* Al$_{17.3}$Y$_{11.6}$Si$_8$Ba$_{7.6}$O$_{32.8}$N$_{22.8}$ glass: r²SCAN+rVV10 (remark: a learned potential made the glass) mass density 4.240 g/cm3, modulus of elasticity in tension 101.968 GPa, average cation CN 5.109, average distance between bonded atoms 2.214 angstrom, formation energy -2.517 eV per atom
* Fe$_5$Ge$_2$ (P6$_3$cm, #185): r2SCAN meta-GGA average partial charge on iron by Bader partitioning 0.18 e, average partial charge on germanium by Bader partitioning -0.46 e
* Sm$_3$TaO$_4$Br$_6$ (P6$_3$/m, #176): HSE06 hybrid DFT (remark: 4f levels left out) theoretical E$_{gap}$ 3.9 eV
* SrCa$_2$Au$_4$ (Immm, #71): r2SCAN meta-GGA PDOS(E$_F$) of strontium 4d orbitals per eV per atom of Sr 0.43, PDOS(E$_F$) of calcium 3d orbitals per eV per atom of Ca 0.32, PDOS(E$_F$) of gold 5d orbitals per eV per atom of Au 0.037
* Ag$_2$BiCuF$_8$ (P$\bar{1}$, #2): r2SCAN meta-GGA DOS at E$_F$ with SOC 0.40 per eV per atom
* La$_2$OTe$_2$ (Ibam, #72), electrons: r²SCAN + spin-orbit coupling (remark: The undoped crystal's own electrons and holes change the coefficient by 10 μV/K or more up to 10¹⁸ per cm³ at 600 K and up to 10¹⁹ at 900 K, and the second set's often at heavier doping and lower temperature too. Those values hang on the gap, and on giving electrons and holes the same relaxation time. r2SCAN usually makes a gap too narrow. HSE06 gives these bands a gap of 0.59 eV) absolute Seebeck coefficient S(T = 600 K) at doping level N = 1e+18 cm⁻³ -296 μV/K, absolute Seebeck coefficient S(T = 600 K) at doping level N = 1e+19 cm⁻³ -274 μV/K, absolute Seebeck coefficient S(T = 600 K) at doping level N = 1e+20 cm⁻³ -111 μV/K
* Y$_7$C$_2$NI$_{12}$ (P$\bar{1}$, #2): r²SCAN+rVV10 electron occupation of the 4d subshell per yttrium atom 1.6, barycentre of the filled part of the Y 4d band referenced to the valence band edge E$_v$ -2.59 eV, electron occupation of the 2p subshell per carbon atom 3.1, barycentre of the filled part of the C 2p band referenced to the valence band edge E$_v$ -2.98 eV, electron occupation of the 2p subshell per nitrogen atom 4.1, barycentre of the filled part of the N 2p band referenced to the valence band edge E$_v$ -2.69 eV
* YScSi$_2$ (Amm2, #38): r2SCAN meta-GGA bare intraband plasma frequency ħω_p 3.79 eV, lowest of the three principal unscreened plasma energies 2.16 eV, lowest bulk plasmon energy 15.58 eV, fraction of incident sunlight absorbed by an opaque specimen 52 %, visible transmittance T$_{vis}$ at a film thickness of 10 nm 31 %, hyperbolic window width 0.38 eV
* H4N2SO2 (Fdd2): r²SCAN+rVV10 CBM effective mass 0.53 mₑ
* YMnNiSi$_2$ (I$\bar{4}$m2, #119): r2SCAN meta-GGA optical absorption per unit volume of a small spherical particle in water between 400 and 700 nm 15 μm²/μm³, optical absorption per unit volume of a small spherical particle in water between 700 and 1350 nm 7.0 μm²/μm³
* Mg4AuZn (I422): r2SCAN meta-GGA lightness (L*) 93, CIE 1976 a* coordinate 1, b* coordinate in CIELAB colour space 3, C* 3
* SrMgPdZn (R3m, #160): DFT (PBEsol) average volume per atom 24 Å³/atom
* C$_{18}$H$_{28}$N$_2$O$_2$ (P$\bar{1}$, #2): r²SCAN+rVV10 theoretical smallest direct band-gap energy E$_g$,dir 3.60 eV
* orthorhombic Pd$_2$B(110) on hexagonal Ru(0001): r²SCAN+rVV10 work of separation per unit area 3.33 J/m², shortest distance across the interface 2.12 angstrom, CPD -0.767 eV
* zircon-type HfSiO$_4$(100)/trigonal ZrSe$_2$(0001) heterointerface: r²SCAN+rVV10 with HSE06 band edges barrier height for holes going from HfSiO$_4$ to ZrSe$_2$ -3.40 eV, barrier height for electrons going from ZrSe$_2$ to HfSiO$_4$ 3.05 eV
* Tl$_2$FeHfO$_6$ (R3, #146): r²SCAN+U product of resistivity and electron mean free path along the least favourable axis 195 ×10⁻¹⁶ Ω m²
* AgAl$_5$Te$_8$ (P$\bar{4}$2m, #111), electrons: HSE06 + spin-orbit coupling peak thermoelectric power factor per relaxation time at 300 K for a thermopower magnitude of 100 μV/K or more 12 ×10¹⁰ W/(m K² s)
* LiLuPdSi (F-43m): PBEsol+DMFT largest lasting magnetic moment of any d shell in the paramagnetic regime 0.003 Bohr magnetons, max. d-shell μ$_{inst}$ 0.787 Bohr magnetons
* BaSr2Mn2Si4O14 (C2), at 300 K: r²SCAN+U lattice thermal conductivity 3.2 W/(m K), lattice thermal conductivity κ$_l$ in the absence of isotopic disorder 3.2 W/(m K), phonon thermal conductivity κ$_{ph}$ in grains of size 100 nm 2.3 W/(m K), thermal diffusivity due to phonons 1.4 mm²/s, isochoric volumetric heat capacity 2.25 MJ/(m³ K), heat-capacity-weighted anharmonic linewidth (% of frequency) 1.8
* Ca$_2$Pt$_4$AuSi$_3$ (P$\bar{4}$m2, #115): r2SCAN meta-GGA lightness (L*) 80, CIE 1976 a* coordinate 3, b* coordinate in CIELAB colour space 12, C* 13
* Lu$_6$TaO$_{12}$ (R$\bar{3}$, #148): r2SCAN meta-GGA mean density of states in a window of roughly ±0.4 eV centred on E$_F$ 0.476 states/eV per atom
* zirconium tetrafluoride (P2$_1$/c, #14): HSE06 hybrid DFT theoretical smallest direct band-gap energy E$_g$,dir 7.88 eV, theoretical band-gap energy (incl. SOC) 7.84 eV
* Co$_7$Al (Fm$\bar{3}$m, #225), -0.75% uniaxial strain parallel to [001]: PBEsol+DMFT largest lasting magnetic moment of any d shell in the paramagnetic regime 0.743 Bohr magnetons, max. d-shell μ$_{inst}$ 1.649 Bohr magnetons, quasiparticle mass renormalisation 2.088
* LaMg2SnGe (I4mm): r2SCAN meta-GGA λ$_{dip}$ (reflectance) 500 nm, reflectance at the dip 49 %